[r2SCAN meta-GGA] Zn3Ga2Se6 (R3): Ps = 57.5 μC/cm2, switching energy barrier ΔE (upper limit) = 137 meV atom⁻¹, upper bound on the polar well depth = 137 meV atom⁻¹, upper bound on the theoretical polarization switching field = 39.3 MV/cm, nonpolar reference energy per atom above the polar state = 137 meV atom⁻¹